Simulation summary

We ran r²SCAN on monoclinic Pd5Pt (space group C2/m, monoclinic) and found that its sizes of spin moments (with spin-orbit coupling, Pd) is 0.29 μB, its sizes of spin moments (with spin-orbit coupling, Pt) is 0.35 μB and its net spin moment (with spin-orbit coupling) is 1.69 μB per formula unit.

When free holes in paratellurite (tellurium dioxide) is calculated with r2SCAN with spin–orbit coupling, the Seebeck coefficient at 600 K (doping 1e+18 per cm³) is 798 μV/K, the Seebeck coefficient at 600 K (doping 1e+19 per cm³) is 600 μV/K, the Seebeck coefficient at 600 K (doping 1e+20 per cm³) is 402 μV/K and the Seebeck coefficient at 600 K (doping 1e+21 per cm³) is 206 μV/K.

We ran r²SCAN on B20 PdAl and found that its shear modulus is 73.8 GPa, its Young's modulus is 193 GPa, its Poisson ratio is 0.31, its density is 7.70 g/cm³, its hydrostatic bulk modulus is 166 GPa and its universal anisotropy index is 0.02. Measurements on PdAl (rhombohedral, R-3) find a density of 7.75 g/cm³ (298 K, X-ray density, X-ray diffraction).

When triclinic Ra2Ru7O18 (space group P-1, triclinic) is calculated with r²SCAN, the energy above hull is 0.0 meV/atom, the cohesive energy is 5.13 eV/atom, the density is 7.21 g/cm³ and the formation energy with spin-orbit coupling is -1.492 eV/atom.

We ran r2SCAN+U on a chemically disordered alloy of Y0.625Gd0.375VO3 (space group Pnma, orthorhombic) and found that its mean nearest neighbour distances (Gd–O) is 2.45 Å and its mean nearest neighbour distances (Y–O) is 2.43 Å.

We ran r²SCAN on monoclinic KNaRuO4 (space group P21/m, monoclinic) and found that its electron density of states mass is 16 m_e, its effective density of conduction states at 300 K is 1.6e+21 per cm³, its distance to the next conduction band of its spin is 0.00 eV, its hole density of states mass is 21 m_e, its effective density of valence states at 300 K is 2.4e+21 per cm³ and its distance to the next valence band of its spin is 0.05 eV.

When the O_i defect in triclinic TiSn4O10 (space group P-1, triclinic) is calculated with r2SCAN, against HSE06's band edges, the defect's donor level, below the conduction-band bottom is 2.83 eV, the defect's acceptor level, above the valence-band top is 2.86 eV and the defect's deepest level, from the nearer band edge is 0.87 eV.

When MgGaAlTe2Se2 (space group P1) is calculated with r2SCAN+rVV10, the bulk over shear modulus is 1.88, the longitudinal sound speed is 3.69 km/s, the transverse sound speed is 2.06 km/s, the mean sound speed is 2.29 km/s, the Debye temperature is 224 K and the minimum lattice thermal conductivity is 0.47 W/(m K).